Compound & Space group & Method & Remark & Highest optical phonon frequency at Γ [cm⁻¹] \\
\hline
HfVSi & P4/nmm & r2SCAN & without LO-TO splitting & 395 \\